Computed values

formula; symmetry; theory; result
Hf2V2GeSi; P4mm; DFT (r2SCAN); DOS at E_F with SOC 0.38 per eV per atom
TiV6W5; Immm, #71; DFT (r2SCAN); "DOS at E_F with SOC 0.96 per eV per atom; E_coh with spin-orbit coupling 5.91 eV atom⁻¹"
Ag3Au2Zn4; C2/m, #12; DFT (r2SCAN); DOS at E_F with SOC 0.25 per eV per atom
AuCo3N; Pm-3m, #221; DFT (r2SCAN); DOS at E_F with SOC 0.36 per eV per atom
CuGe4Pt3Y2; P-4m2, #115; DFT (r2SCAN); DOS at E_F with SOC 0.43 per eV per atom
Ir3Mn; Pmmm, #47; DFT (r2SCAN); "DOS at E_F with SOC 0.73 per eV per atom; E_coh with spin-orbit coupling 5.81 eV atom⁻¹"
BiCoZr3; P2_1/m, #11; DFT (r2SCAN); DOS at E_F with SOC 0.73 per eV per atom
AuInMgRh; P4mm, #99; DFT (r2SCAN); DOS at E_F with SOC 0.34 per eV per atom
CLa6Te5; C2/m, #12; r2SCAN+rVV10; DOS at E_F with SOC 0.57 per eV per atom
Ba2YAg3Bi4; P-4m2; r2SCAN+rVV10; DOS at E_F with SOC 0.46 per eV per atom
Mn4SnSb3; P-6m2; DFT (r2SCAN); DOS at E_F with SOC 0.37 per eV per atom
PdPt6Rh; P4/mmm, #123; DFT (r2SCAN); DOS at E_F with SOC 1.43 per eV per atom